| crystal | symmetry | case | theory | remark | result |
|---|---|---|---|---|---|
| ordered Cd0.875Zn0.125Te | #216 | Te-on-Zn antisite (Te(Zn)) | DD-RSH-CAM | - | (+/2+) defect level above the top of the valence band 0.21 eV; (+/2+) defect level below the bottom of the conduction band 1.80 eV; (0/+) defect level above the top of the valence band 0.55 eV; (0/+) defect level below the bottom of the conduction band 1.47 eV; (−/0) defect level above the top of the valence band 1.56 eV; (−/0) defect level below the bottom of the conduction band 0.46 eV |
| 2H-WS2 | P63/mmc | Sn on S's site | DD-RSH-CAM | - | (0/+) defect level above the top of the valence band 0.06 eV; (0/+) defect level below the bottom of the conduction band 1.56 eV; (−/0) defect level above the top of the valence band 0.72 eV; (−/0) defect level below the bottom of the conduction band 0.90 eV; (2−/−) defect level above the top of the valence band 1.22 eV; (2−/−) defect level below the bottom of the conduction band 0.40 eV |
| BaPt2S3 | P41212 | S vacancy, site 8b at 0.17 0.26 0.75 | r2SCAN with HSE06 band edges | further charges may be stable | (0/+) defect level above the top of the valence band 0.35 eV; (0/+) defect level below the bottom of the conduction band 1.72 eV |
| AlN (aluminum nitride) | - | Y–Ti complex (Y(Al)–Ti(Al)) | HSE06 | - | (0/+) defect level above the top of the valence band 3.55 eV; (0/+) defect level below the bottom of the conduction band 2.05 eV; (−/0) defect level above the top of the valence band 4.87 eV; (−/0) defect level below the bottom of the conduction band 0.73 eV |
| K2SeBr6 (potassium hexabromoselenate) | #128 | missing Br atom (v(Br)), Wyck. 8h, x/a = 0.21, y/b = 0.3, z/c = 0 | r2SCAN+rVV10 with HSE06 band edges | - | (0/+) defect level above the top of the valence band 1.23 eV; (0/+) defect level below the bottom of the conduction band 1.25 eV; (−/0) defect level above the top of the valence band 1.68 eV; (−/0) defect level below the bottom of the conduction band 0.80 eV |
| lithium thallium titanium sulfide (Li3TlTiS4) | #215 | Eu incorporated on the Li sublattice (Eu(Li)) | DD-RSH-CAM | further charges may be stable | (+/2+) defect level above the top of the valence band 0.75 eV; (+/2+) defect level below the bottom of the conduction band 3.85 eV; (−/+) defect level above the top of the valence band 2.93 eV; (−/+) defect level below the bottom of the conduction band 1.67 eV |
| BaGe4O9 (barium tetragermanate) | #150 | interstitial H (H(i)) | DD-RSH-CAM | - | (−/+) defect level above the top of the valence band 5.98 eV; (−/+) defect level below the bottom of the conduction band 1.30 eV |
| Bi4(P2Se6)3 | #2 | As incorporated on the Se sublattice (As(Se)), lattice site 2i, frac. coords [0.39, 0.83, 0.93] | r2SCAN+rVV10 with HSE06 band edges | - | (0/+) defect level above the top of the valence band 0.58 eV; (0/+) defect level below the bottom of the conduction band 1.46 eV; (−/0) defect level above the top of the valence band 0.66 eV; (−/0) defect level below the bottom of the conduction band 1.38 eV |
| bixbyite indium(III) oxide | - | vacancy–F complex (v(In)–F(O)) | PBE0 | the host may rearrange around F_O–v_In(+1) | (2−/+) defect level above the top of the valence band 2.19 eV |
| Ca4Si2O7F2 | #14 | missing Si atom (v(Si)), atomic position 4e: 0.23, 0.19, 0.63 | HSE06 | - | (2−/0) defect level above the top of the valence band 3.38 eV; (2−/0) defect level below the bottom of the conduction band 3.07 eV; (4−/2−) defect level above the top of the valence band 4.58 eV; (4−/2−) defect level below the bottom of the conduction band 1.87 eV |
| orthorhombic ZnSiN2 | Pna21 | Si vacancy | r2SCAN with HSE06 band edges | further charges may be stable | (3+/4+) defect level above the top of the valence band 0.71 eV; (3+/4+) defect level below the bottom of the conduction band 4.14 eV; (2+/3+) defect level above the top of the valence band 1.11 eV; (2+/3+) defect level below the bottom of the conduction band 3.74 eV; (+/2+) defect level above the top of the valence band 1.73 eV; (+/2+) defect level below the bottom of the conduction band 3.12 eV |
| hafnon (hafnium silicate) | - | P–N complex (P(Si)–N(O)) | PBE0 | N_O–P_Si(+5) may not be converged | (2+/5+) defect level above the top of the valence band 1.20 eV |
| magnesium aluminum oxide (Mg3Al14O24) | #8 | missing Al atom (v(Al)), 4b position, fractional coordinates 0.0, 0.25, 0.38 | HSE06 | - | (2−/−) defect level above the top of the valence band 1.46 eV; (2−/−) defect level below the bottom of the conduction band 4.97 eV; (3−/2−) defect level above the top of the valence band 2.19 eV; (3−/2−) defect level below the bottom of the conduction band 4.25 eV |
| yttrium tungsten oxide (Y6WO12) | #148 | interstitial H (H(i)) | HSE06 | - | (0/+) defect level above the top of the valence band 3.58 eV; (0/+) defect level below the bottom of the conduction band 0.96 eV; (−/0) defect level above the top of the valence band 3.74 eV; (−/0) defect level below the bottom of the conduction band 0.80 eV |
| Cu2HgSiTe3Se | Cm | Cu vacancy | HSE06 | - | (−/0) defect level above the top of the valence band 0.02 eV; (−/0) defect level below the bottom of the conduction band 0.68 eV |
| BN (boron nitride) | #216 | missing N atom (v(N)) | HSE06 | v_N can rearrange into a lower defect | (2+/3+) defect level above the top of the valence band 0.49 eV; (2+/3+) defect level below the bottom of the conduction band 5.31 eV; (+/2+) defect level above the top of the valence band 0.64 eV; (+/2+) defect level below the bottom of the conduction band 5.15 eV; (0/+) defect level above the top of the valence band 4.66 eV; (0/+) defect level below the bottom of the conduction band 1.14 eV |